Simulation summary

Compound; Symmetry; Functional; Remark; Result
B2 RuTi; Pm3̄m, cubic; GGA-PBE; -; "unit-cell volume 29.41 Å³; number of atoms in the cell 2"
SrYZn₂Ga₂; P3̄m1, trigonal; SevenNet-l3i5 (machine-learned potential); -; unit-cell volume (6 atoms) 136.9 Å³
MgSnAs₂; R3m, rhombohedral; PBE+D3(BJ); -; "unit-cell volume (hexagonal axes) 329.2 Å³; number of formula units Z 3"
WMo₂; P3̄m1, trigonal; r²SCAN; -; "unit-cell volume 47.22 Å³; number of formula units Z 1"
Ti5O8; R3; r2SCAN+U; -; "unit-cell volume (hexagonal axes) 1307 Å³; number of atoms in the cell 117; volume per atom 11.17 Å³"
LuInSe₂; Cm, monoclinic; GGA-PBEsol; doubtful: it relaxed to a cell whose proportions differ from the given one's by over 8%; unit-cell volume (8 atoms) 210.2 Å³
Sr₃Ag₉In₂; Immm, orthorhombic; r²SCAN; -; unit-cell volume (28 atoms) 656.3 Å³
HfZrP2S2; Imm2; r²SCAN; -; "unit-cell volume 214.9 Å³; number of formula units Z 2"
Ta₂Co; I4/mcm, tetragonal; GGA-PBEsol; -; "unit-cell volume 180.6 Å³; number of atoms in the cell 12"
Y₂SnTe₄; C2/m, monoclinic; LDA; -; "unit-cell volume 464.5 Å³; number of atoms in the cell 14"
ZrCo₂; Fd3̄m, cubic; PET-OMat-S (machine-learned potential); -; "unit-cell volume 328.4 Å³; number of atoms in the cell 24; volume per atom 13.68 Å³"
Ta₅As₂P₃; P6̄m2, hexagonal; GGA-PBEsol; -; "unit-cell volume 160.6 Å³; number of formula units Z 1"
EuGa₃Nb₁₂O₃₅F; P1, triclinic; r²SCAN; -; "unit-cell volume 628.7 Å³; number of formula units Z 1"
Ca₂Rh₃Zn; R3̄m, rhombohedral; r²SCAN; -; unit-cell volume (hexagonal axes, Z = 3) 317.3 Å³
Fr₃CsCuBr₃; Amm2, orthorhombic; PET-MAD-S 1.6 (machine-learned potential); -; unit-cell volume (16 atoms) 788.3 Å³
TiNb₂C₃; Immm, orthorhombic; r²SCAN; -; "unit-cell volume (Z = 2) 130.8 Å³; volume per atom 10.90 Å³"